r²SCAN run on Ga₃AlN₃P [R3m, #160], +2% biaxial strain in the (0001) plane finished: V/N = 13.6 Å³/atom
r²SCAN run on Cs₂PdSe₈ [I4₁/acd, #142] finished: V/N = 34.8 Å³/atom
r²SCAN run on LaPt₃Si [I4mm, #107] finished: V/N = 18.6 Å³/atom
r²SCAN run on Mg₉Ag₁₁Al₄ [Cmmm, #65] finished: V/N = 17.9 Å³/atom
r²SCAN run on Li₃Pd₄Ge [I4/mmm, #139] finished: V/N = 13.2 Å³/atom
PET-OMAD-S (machine-learned potential) run on V2Al3 [C2/m], +1% uniaxial strain along [001] finished: V/N = 14.3 Å³/atom
r²SCAN run on Sc₃Zn₂Al [P4/mmm, #123] finished: V/N = 18.7 Å³/atom
r²SCAN run on Ba₃In₂(AsO₄)₄ [P2₁/c, #14] finished: V/N = 15.0 Å³/atom